When Sc2MnC2 in C2/m, monoclinic is calculated with r2SCAN meta-GGA, the energy above the convex hull is 24 meV per atom, the cohesive energy of the solid is 5.79 eV atom⁻¹, the density of states at the Fermi level is 0.29 per eV per atom, the bare Sommerfeld coefficient is 3.45 mJ/(mol K²) and the ρ_calc is 4.11 g/cm3.

We ran r2SCAN meta-GGA on LaCoRu2B2 in Cmmm, orthorhombic and found that its energy above the convex hull is 99 meV per atom, its cohesive energy of the solid is 6.00 eV atom⁻¹, its density of states at the Fermi level is 0.56 per eV per atom, its bare Sommerfeld coefficient is 7.86 mJ/(mol K²) and its ρ_calc is 9.07 g/cm3.

We ran r2SCAN+rVV10 on Mg6GaBi3 in Pbam, orthorhombic and found that its energy above the convex hull is 93 meV per atom, its cohesive energy of the solid is 2.34 eV atom⁻¹, its density of states at the Fermi level is 0.17 per eV per atom, its bare Sommerfeld coefficient is 4.0 mJ/(mol K²), its ρ_calc is 5.41 g/cm3 and its formation energy E_f calculated with spin–orbit coupling (SOC) is -0.162 eV atom⁻¹.

We ran r2SCAN+U on Sr4CaYCu4Co2O14 in C2/m, monoclinic and found that its energy above the convex hull is 17 meV per atom, its density of states at the Fermi level is 0.18 per eV per atom, its bare Sommerfeld coefficient is 10.9 mJ/(mol K²) and its ρ_calc is 5.38 g/cm3.